Calculated properties

Compound	Symmetry	Case	observed	Method	Calculated band gap [eV]
Al2Se3	Pna21	+1.6% uniaxial strain along [100]	unstrained Al2Se3 (wurtzite, P63mc): band gap 3.1 eV (298 K)	r2SCAN meta-GGA	1.50